We ran DD-r2SCANH with spin-orbit coupling on Cs2KCuO2 in P42/mnm and found that its theoretical band gap is 3.80 eV.
We ran r2SCAN on SrMgVN3 in P21 and found that its theoretical band gap is 2.27 eV.